| Crystal | Symmetry | Functional | Result |
|---|---|---|---|
| IrTeI | P3m1, no. 156 | r2SCAN+rVV10 | volume of the conventional unit cell (Z = 1) 83.70 Å³ |
| RbSCN (rubidium thiocyanate) | Cm, no. 8 | r2SCAN meta-GGA | volume of the unit cell 196.6 Å³; number of atoms in the cell 8 |
| Ba3Cr2O8 (barium chromate(V)) | R-3m, no. 166 | r2SCAN meta-GGA | volume of the conventional unit cell (hexagonal axes) 611.5 Å³; number of atoms in the cell 39; volume per atom 15.68 Å³ |
| Ag3Pd3Sn2 | Pm, no. 6 | DFT (PBEsol) | cell volume (Z = 1) 133.8 Å³ |
| Pd4Te | P-421c, no. 114 | DFT (PBEsol) | volume of the unit cell (Z = 2) 166.6 Å³; volume per atom 16.66 Å³ |
| InSbS3 | R3m | PET-OMAD-S+D3(BJ) (machine-learned potential) | unit cell volume (hexagonal axes, 15 atoms) 322.1 Å³ |
| PtPd2 | I4/mmm, no. 139 | DFT (PBEsol) | unit-cell volume 87.57 Å³; number of formula units Z 2 |
| K3AgH4 | Imm2 | r2SCAN meta-GGA | unit cell volume 311.3 Å³; number of formula units Z 2 |